First-principles data

formula; symmetry; system; functional; result
Zn2Ta2O7; C2/m; CB electrons; r²SCAN + SOC; "thermoelectric power at 900 K and a carrier density of 1e+18 cm⁻³ -692 μV/K; thermoelectric power at 900 K and a carrier density of 1e+19 cm⁻³ -494 μV/K; thermoelectric power at 900 K and a carrier density of 1e+20 cm⁻³ -298 μV/K; thermoelectric power at 900 K and a carrier density of 1e+21 cm⁻³ -122 μV/K"
Dy3Ir3Ga8; Immm; -; DFT-r2SCAN; avg. Im ε_inter for λ from 800 to 2500 nm 31
TlPb2BrF4; P4/mmm; -; r²SCAN + SOC; SOC-corrected r2SCAN band gap 2.96 eV
CsErS2; R-3m; -; r²SCAN+rVV10; "magnitude of C_Q(S) 0.547 MHz; highest zero-field quadrupole resonance frequency of the S nuclei 0.274 MHz"